Computed values

KGdP2O7·2H2O [P21/c] / r2SCAN meta-GGA / vibrational Helmholtz energy A_vib at 50 K 137 meV/atom / vibrational Helmholtz energy A_vib at 100 K 135 meV/atom / vibrational Helmholtz energy A_vib at 200 K 126 meV/atom / vibrational Helmholtz energy A_vib at 298 K 110 meV/atom / vibrational Helmholtz energy A_vib at 600 K 35 meV/atom / vibrational Helmholtz energy A_vib at 1000 K -112 meV/atom
ZnGeAsP [R3m, rhombohedral], at 300 K / r2SCAN meta-GGA / median phonon group velocity (heat-carrying modes, κ_max direction) 2.1 km/s / median relaxation time of heat-carrying phonons along the highest-κ direction 60 ps
YCoB4 [Pbam, orthorhombic] / r2SCAN meta-GGA (remark: metallic, and in good metals electrons carry most of the heat) / B/G ratio 1.13 / longitudinal wave speed cL 8.89 km/s / transverse acoustic velocity 5.66 km/s / average speed of sound 6.22 km/s / TD 875 K / minimum lattice thermal conductivity 2.5 W/(m·K)
moskvinite KNa2YSi6O15, at 300 K / r2SCAN meta-GGA / v_median of heat-carrying phonons 3.0 km/s
Hf4MnCu [P4/mmm, tetragonal] / r2SCAN meta-GGA / B0 108 GPa
Tl2SiSe3 [P-1, triclinic] / r2SCAN+rVV10 / square root of the a-axis mean-square displacement of Tl at 298 K 0.219 Å / square root of the b-axis mean-square displacement of Tl at 298 K 0.211 Å / rms thermal displacement of Tl atoms parallel to c at 298 K 0.186 Å / square root of the a-axis mean-square displacement of Si at 298 K 0.153 Å / square root of the b-axis mean-square displacement of Si at 298 K 0.134 Å / rms thermal displacement of Si atoms parallel to c at 298 K 0.130 Å
Ba2AsP [Cm] / r2SCAN+rVV10 / formation energy per atom -1.23 eV atom⁻¹
TaN(11-20) (P-6m2)/Ca3VN3(010) (Cmcm) junction / r2SCAN+rVV10 (remark: this method failed a lab check: work of separation) / work of separation 2.41 J/m²
Nb2Ni3Ge [P6_3/mmc, hexagonal] / r2SCAN meta-GGA / V/N 13.3 Å³ per atom
Mg4ZnGa [P4/mmm, tetragonal] / HSE06 hybrid DFT / density of states N(E) averaged over approximately EF ± 0.2 eV 0.361 states/eV per atom
half-Heusler HfPtGe [F-43m] / DFT (PBEsol) (remark: doubtful) / relative permittivity εr (electronic contribution, averaged over directions) 17.00 / orientationally averaged refractive index in the long-wavelength limit 4.122
MgSn2O5 [Cmcm, orthorhombic] / r2SCAN meta-GGA / ion-clamped dielectric constant 3.52 / ionic contribution to the dielectric constant 5.82 / optical refractive index 1.88 / Δn 0.034 / reflectivity below the band gap 0.093 / electronic polarisability 11.3 Å³ per formula unit
orthorhombic Ta3N5 / PBE0 / computed band gap 2.96 eV
Ca2PdPt3Ge4(100) slab [P-4m2, tetragonal], CaPt2Ge2 termination above CaPdPtGe2 / r2SCAN meta-GGA / electron work function 4.09 eV
Cs2ZnRu(CN)6 [Fm-3m, cubic] / r2SCAN meta-GGA / electric field gradient asymmetry η at the nitrogen nucleus 0.00 / N quadrupolar coupling magnitude 2.89 MHz / highest ν_NQR(N) 2.17 MHz
V2Ni5Pt2 [P-1, triclinic] / r2SCAN meta-GGA / vanadium 3d density of states at the Fermi energy per eV per vanadium atom 1.22 / nickel 3d density of states at the Fermi energy per eV per nickel atom 0.80 / platinum 5d density of states at the Fermi energy per eV per platinum atom 0.39
InGa5As4 [R3m, rhombohedral] / r2SCAN+rVV10 / plasma energy ħω_p 2.91 eV / Fermi velocity vF (rms) 10.2 ×10⁵ m/s / ρλ 59.4 ×10⁻¹⁶ Ω m² / smallest principal plasma frequency 0.38 eV / highest plasma frequency ωp in any direction 3.55 eV / resistivity scaling figure of merit ρλ for the best axis 39.8 ×10⁻¹⁶ Ω m²
anhydrite (CaSO4) [Cmcm, orthorhombic] / r2SCAN meta-GGA / formation energy per atom -2.39 eV atom⁻¹ [observed: formation enthalpy -1434.1 kJ/mol (insoluble anhydrite, 298.15 K)]
Sc3NpS6 [P21/m] / r2SCAN meta-GGA / hole effective mass along the b axis 0.58 m₀ / m* of holes at 18° from the normal to (001) 7.8 m₀ / mh at 18° to [100] 21 m₀
Cu2Hg0.5Mn0.5SiSe4 [Pmn2_1, orthorhombic], configurationally random alloy / r2SCAN meta-GGA / average magnitude of the local Mn spin moment (atomic spheres) 4.28 μB
ErB2C2 [P4/mbm, tetragonal] / HSE06 hybrid DFT / Seebeck coefficient at zero doping and 300 K with 1/τ(E) ∝ DOS(E) -3 μV K⁻¹ / Seebeck coefficient at zero doping and 600 K with 1/τ(E) ∝ DOS(E) -3 μV K⁻¹ / Seebeck coefficient at zero doping and 900 K with 1/τ(E) ∝ DOS(E) -1 μV K⁻¹
Mg8Rh2Ga [C2/m, monoclinic] / r2SCAN meta-GGA / ⟨V_Bader⟩(Mg) 7.3 Å^3 / ⟨V_Bader⟩(Rh) 49.4 Å^3 / ⟨V_Bader⟩(Ga) 44.1 Å^3
RuIrAu2 [I-4m2, tetragonal] / DFT (PBEsol) / elastic constant C13 213.9 GPa / elastic constant C33 362.0 GPa / elastic constant C44 76.57 GPa / polycrystalline Poisson's ratio ν (Hill average) 0.369 / polycrystalline P-wave velocity 4.378 km/s / polycrystalline transverse sound velocity 1.994 km/s
TiSi2(111) (Fddd) deposited on Ca3SnO(100) (Pm-3m) / r2SCAN+rVV10 with HSE06 band edges (remark: this method failed a lab check: a barrier's change between two metals on one substrate) / Schottky barrier height for electrons 0.72 eV / Schottky barrier height for holes -0.48 eV